{"compound": "tetragonal SrLaMn2O6 (half-doped LSMO)", "space_group": "I-42m, #121", "method": "r²SCAN+U", "logarithmic derivative of the magnetic moment with respect to volume": 0.46, "bulk modulus (K) [GPa]": 181}
{"compound": "monoclinic Fe3GaB", "space_group": "C2/m, #12", "method": "r²SCAN", "logarithmic derivative of the magnetic moment with respect to volume": 0.66, "bulk modulus (K) [GPa]": 163}